First-principles data

r2SCAN gives orthorhombic Au4 Ca1 Ge1 in Pmma a nearest neighbours (Au–Ge) of 2.52 Å, a nearest neighbours (Au–Au) of 2.79 Å and a nearest neighbours (Ca–Au) of 3.03 Å.
r2SCAN gives tetragonal Cu2 Sn1 Y2 in P4/mbm a nearest neighbours (Cu–Cu) of 2.50 Å, a nearest neighbours (Y–Cu) of 2.90 Å and a nearest neighbours (Cu–Sn) of 2.95 Å.
r2SCAN predicts that B2 YbAu has a nearest neighbours (Yb–Au) of 3.08 Å.
r2SCAN gives Pu5Ru3 in I4/mcm a nearest neighbours (Pu–Ru) of 2.82 Å.
r2SCAN predicts that tetragonal Rh4 Y3 Zn1 in P4/mmm has a nearest neighbours (Rh–Rh) of 2.71 Å, a nearest neighbours (Rh–Zn) of 2.72 Å and a nearest neighbours (Y–Rh) of 2.90 Å.
r2SCAN predicts that Y3Mg7 in C2/m has a nearest neighbours (Mg–Mg) of 3.11 Å and a nearest neighbours (Y–Mg) of 3.14 Å.
r2SCAN predicts that cubic Pt1 Sn1 Te1 in P2₁3 has a nearest neighbours (Pt–Sn) of 2.69 Å and a nearest neighbours (Pt–Te) of 2.73 Å.
r2SCAN gives tetragonal Bi1 P2 Pd7 in I4/mmm a nearest neighbours (Pd–P) of 2.38 Å and a nearest neighbours (Pd–Bi) of 2.84 Å.
r2SCAN predicts that La8GaAl2 in C2/m has a nearest neighbours (La–Ga) of 3.15 Å and a nearest neighbours (La–Al) of 3.27 Å.
r2SCAN gives La2AlGe2 in C2/m a nearest neighbours (Al–Ge) of 2.46 Å, a nearest neighbours (Ge–Ge) of 2.49 Å and a nearest neighbours (La–Ge) of 3.14 Å.
r2SCAN+rVV10 gives tetragonal Cm₂Sb in I4/mmm a nearest neighbours (Cm–Sb) of 3.17 Å and a nearest neighbours (Cm–Cm) of 3.19 Å.
r2SCAN predicts that monoclinic Cu1 Mg1 O7 P2 in P2₁/c has a nearest neighbours (P–O) of 1.50 Å, a nearest neighbours (Cu–O) of 1.93 Å and a nearest neighbours (Mg–O) of 2.02 Å.
r2SCAN gives K2Ag2PuS4 in C2/m a nearest neighbours (Ag–S) of 2.50 Å, a nearest neighbours (Pu–S) of 2.73 Å and a nearest neighbours (K–S) of 3.24 Å.
r2SCAN gives SrCu2Ga5 in Immm a nearest neighbours (Cu–Ga) of 2.38 Å and a nearest neighbours (Sr–Cu) of 3.27 Å.
r2SCAN gives tetragonal Ba2 Mg1 Sn3 Zn4 in P-4m2 a nearest neighbours (Zn–Sn) of 2.72 Å, a nearest neighbours (Mg–Zn) of 2.82 Å and a nearest neighbours (Ba–Sn) of 3.53 Å.
r2SCAN+rVV10 gives monoclinic Cl3 I1 in P2₁/c a nearest neighbours (I–Cl) of 2.40 Å.
r2SCAN+rVV10 predicts that CdCN3H6I3 in Cc has a nearest neighbours (N–H) of 1.01 Å, a nearest neighbours (C–N) of 1.33 Å, a nearest neighbours (H–I) of 2.75 Å and a nearest neighbours (Cd–I) of 2.77 Å.
r2SCAN predicts that orthorhombic Mg2 Rh1 Te1 in Cmcm has a nearest neighbours (Rh–Te) of 2.66 Å and a nearest neighbours (Mg–Rh) of 2.68 Å.
r2SCAN predicts that hexagonal Re2 Yb1 in P6₃/mmc has a nearest neighbours (Re–Re) of 2.61 Å and a nearest neighbours (Yb–Re) of 3.10 Å.
r2SCAN predicts that tetragonal Au1 Mn1 Zn2 in I-4m2 has a nearest neighbours (Au–Zn) of 2.73 Å, a nearest neighbours (Mn–Au) of 2.73 Å and a nearest neighbours (Mn–Zn) of 2.73 Å.
r2SCAN+U gives monoclinic Ag1 La3 Mn4 O12 in P2 a nearest neighbours (Mn–O) of 1.91 Å, a nearest neighbours (Ag–O) of 2.46 Å and a nearest neighbours (La–O) of 2.46 Å.
r2SCAN predicts that orthorhombic Ca3 Pd3 Zn2 in Cmcm has a nearest neighbours (Pd–Zn) of 2.54 Å and a nearest neighbours (Ca–Pd) of 3.02 Å.
r2SCAN gives orthorhombic Ba4 Ca3 Sr1 in Pmn2₁ a nearest neighbours (Ca–Ca) of 4.15 Å, a nearest neighbours (Ba–Ca) of 4.16 Å, a nearest neighbours (Ba–Ba) of 4.18 Å and a nearest neighbours (Sr–Ca) of 4.19 Å.
r2SCAN+U predicts that triclinic Co1 Cu3 F12 Rb2 in P-1 has a nearest neighbours (Co–F) of 1.82 Å, a nearest neighbours (Cu–F) of 1.86 Å and a nearest neighbours (Rb–F) of 2.87 Å.